First-principles data

## ordered Mg₀.₂₅Zn₀.₇₅Cu in P4/mmm, point defect Ga_Zn (site 3 of 3), on 1 of 12 sublattice sites
HSE06 results
substitutional energy: -0.11 eV

## SrCuSF in P4/nmm
r2SCAN+rVV10 results
magnetic moment: 0.00 μ_B/atom

## bismuth indium sulfide Bi₂In₄S₉ in P-3c1, point defect Sn_In, 4d site at (1/3, 2/3, 0.02)
HSE06 results
remark: further charges may be stable
(+/-) charge transition level above the VBM: 1.41 eV
(+/-) charge transition level below the CBM: 0.54 eV

## intermetallic Y₁₁In₉Ga₄ in Cmmm
r2SCAN results
4s orbital population per Ga atom (occupied states): 1.1
centre of gravity of the occupied Ga 4s states with respect to the Fermi energy: -6.52 eV
4p orbital population per Ga atom (occupied states): 2.4
centre of gravity of the occupied Ga 4p states with respect to the Fermi energy: -2.29 eV

## Pd8Pt2Zn in C2/m
r2SCAN results
DOS at EF: 1.33 per eV per atom

## lithium neptunium sulfide Li₃NpS₄ in P2/c
r2SCAN results
stiffness coefficient c44: 22.5 GPa
stiffness coefficient c55: 21.7 GPa
stiffness coefficient c66: 21.7 GPa
stiffness coefficient c15: 4.7 GPa
stiffness coefficient c25: -5.1 GPa
stiffness coefficient c35: -3.1 GPa

## magnesium ruthenium oxide MgRu₂O₆ in P321, at 600 kelvin
r2SCAN results
median mean free path of heat carriers: 39 nm
median vg of heat-carrying phonons: 4.3 km s⁻¹
median lifetime of the phonons responsible for heat conduction: 8.8 ps

## ordered Zr₀.₅Ti₀.₅MoC₂(010) slab in C2/m, 6.2 Å thick film
LDA results
workfunction: 4.16 eV

## La₂Nb₂SiO₉ in C2/m
PBEsol results
remark: doubtful: the gap is so narrow that the bands may be inverted
CBM effective mass: 2.15 m0

## intermetallic MgZrZnGa in Pmmm
r2SCAN results
remark: metallic, and in good metals electrons carry most of the heat
bulk-to-shear modulus ratio: 1.45
vl: 5.48 km s⁻¹
sound velocity vT (shear mode): 3.29 km s⁻¹
Debye sound velocity vD: 3.64 km s⁻¹
Debye temperature: 415 K
κph,min: 0.99 W/m-K

## intermetallic La₂RhAg in R-3m
r2SCAN results
average Bader charge of La: 1.35 e
average Bader charge of Rh: -1.69 e
average Bader charge of Ag: -1.01 e

## Ba2Ti4O9F2 in C2/m, electrons
r2SCAN with spin–orbit coupling results
maximum power factor divided by relaxation time at room temperature: 10 ×10¹⁰ W/(m K² s)
maximum power factor divided by relaxation time at 600 K: 15 ×10¹⁰ W/(m K² s)
maximum power factor divided by relaxation time at 900 K: 20 ×10¹⁰ W/(m K² s)

## zirconium tin nitride Zr₂SnN in R-3m
LDA results
remark: doubtful: it includes the strain energy of another functional's geometry
formation energy per atom: -1.35 eV per atom

## germanium(IV) selenide in I-42d, +1.6% equibiaxial strain in (001)
r2SCAN results
CBM effective mass: 0.69 m0

## alpha-aluminum orthoarsenate, -0.75% equibiaxial strain in (0001)
HSE06 results
computed direct gap Eg,dir: 6.386 eV

## HfGa2-type TiAl₂
r2SCAN results
colour parameter L*: 78
CIE a*: -1
color parameter b*: 5
metric chroma C*ab: 5

## BaAu5Ge2 in Immm
r2SCAN results
size of the Ge NMR quadrupolar coupling CQ: 46.4 MHz
highest ν_NQR(Ge): 7.40 MHz

## Sc5SeS4 in Immm
r2SCAN results
interband imaginary permittivity ε″ at 0.5 eV: 20
interband imaginary permittivity ε″ at 0.75 eV: 6.0
interband imaginary permittivity ε″ at 1 eV: 3.6
interband imaginary permittivity ε″ at 1.25 eV: 2.6
interband imaginary permittivity ε″ at 1.5 eV: 2.2
interband imaginary permittivity ε″ at 2 eV: 2.0

## Li8TaNb7O24 in R3, Nb vacancy, site 9b at 0.17 0.83 0.11
r2SCAN with HSE06 band edges results
remark: further charges may be stable
(2+/0) charge transition level above the VBM: 1.42 eV
(2+/0) charge transition level below the CBM: 3.62 eV
(0/5-) charge transition level above the VBM: 2.44 eV
(0/5-) charge transition level below the CBM: 2.60 eV

## barium indium oxide BaIn₂O₄ in P2₁/c, point defect K_Ba, 4e site (0.08, 0.24, 0.44)
HSE06 results
remark: further charges may be stable
(+/-) charge transition level above the VBM: 0.55 eV
(+/-) charge transition level below the CBM: 2.23 eV

## scandium rhodium oxide Sc₃RhO in Cmcm, point defect Znᵢ
r2SCAN results
Zn binding energy (one added atom): -1.73 eV
insertion voltage for a single Zn atom: -0.87 V
partial atomic volume of a single added Zn atom: 18.5 Å³
change in total magnetic moment of the cell on adding one Zn atom: 0.00 μ_B

## intermetallic TaNb₆Sn in Pm-3
r2SCAN results
σ_abs/V for a small spherical nanoparticle in water at λ = 400–700 nm: 12 μm²/μm³
σ_abs/V for a small spherical nanoparticle in water at λ = 700–1350 nm: 3.2 μm²/μm³

## Cu₂CdGeTe₄(103) on Cu₂MgSiS₄(010)
r2SCAN+rVV10 results
work per unit area to separate the interface into two free surfaces: 0.28 J m-2
shortest interatomic distance across the interface: 2.27 angstrom
interface dipole barrier: 0.14 eV

## MgMnC₂O₆ in R-3, (10-10) biaxial strain, ε∥ = -1.5%, ε⊥ = 0
PET-OMat-S (machine-learned potential) results
lowest optical phonon frequency at Γ (imaginary shown as negative): 170.5 cm⁻¹